Al2SnTe (I-42d) / DFT-HSE06 / ΔHf: -0.18 eV/atom
Mg2HgSe2Te (Cmc2_1) / WC (remark: doubtful: it includes the strain energy of another functional's geometry) / ΔHf: -0.83 eV/atom
Ca2Ga2Te5 (Pbca), no spin / DFT-r2SCAN / ΔHf: -1.01 eV/atom
Fe2NiAl (Immm) / DFT-r2SCAN / ΔHf: -0.26 eV/atom